Calculated properties

## tetragonal Ni4Cu2Be3Si3 (No. 139)
r2SCAN results
unit cell volume: 242.9 Å³
number of atoms in the cell: 24
volume per atom: 10.12 Å³